{"formula": "AuCs3Cl2", "sg": "Immm", "xc": "r2SCAN+rVV10", "effective mass of electrons [m_0]": 1.10}
{"formula": "Ni-lizardite (Ni3Si2O9H4)", "xc": "r2SCAN+U+rVV10", "effective mass of electrons [m_0]": 0.48}
{"formula": "Cu2RbCs3AsP", "sg": "Pm", "xc": "r2SCAN+D3(BJ)", "effective mass of electrons [m_0]": 0.42}
{"formula": "NbSeI3", "sg": "C2/c", "xc": "r2SCAN+rVV10", "effective mass of electrons [m_0]": 2.20}